| Formula | Space group | Method | Result |
|---|---|---|---|
| Cr2As3 | C2/m | DFT (r2SCAN) | nearest neighbours (Cr–As) 2.44 Å; nearest neighbours (As–As) 2.45 Å |
| hexagonal Ti4CuInN2 | P-6m2 | DFT (r2SCAN) | nearest neighbours (Ti–N) 2.08 Å; nearest neighbours (Ti–Cu) 2.70 Å; nearest neighbours (Ti–In) 2.97 Å |
| orthorhombic NiSn4 | Fddd | DFT (r2SCAN) | nearest neighbours (Ni–Sn) 2.61 Å |
| rhombohedral Fe3Pt | R-3m | DFT (r2SCAN) | nearest neighbours (Fe–Fe) 2.55 Å; nearest neighbours (Fe–Pt) 2.55 Å |
| Mg3In2Sn3 | C2 | DFT (r2SCAN) | nearest neighbours (Mg–Sn) 2.99 Å; nearest neighbours (Mg–In) 3.10 Å |
| BaMnN3 | Cmcm | DFT (r2SCAN) | nearest neighbours (N–N) 1.26 Å; nearest neighbours (Mn–N) 1.78 Å; nearest neighbours (Ba–N) 2.87 Å |
| Ca3Y3Sn4 | Amm2 | DFT (r2SCAN) | nearest neighbours (Sn–Sn) 2.86 Å; nearest neighbours (Ca–Sn) 3.16 Å; nearest neighbours (Y–Sn) 3.20 Å |
| tetragonal Sr3As2 | I-42d | r2SCAN+rVV10 | nearest neighbours (Sr–As) 3.05 Å |